{"compound": "PdCo3", "space_group": "P63/mmc, #194", "system": "dilute Ta solute", "method": "DFT-r2SCAN", "tantalum heat of solution [eV]": -0.16, "E_sol(Ta) at the solubility limit [eV]": 2.50, "V(cell with one Ta solute) − V(pristine cell) [Å³]": 7.1}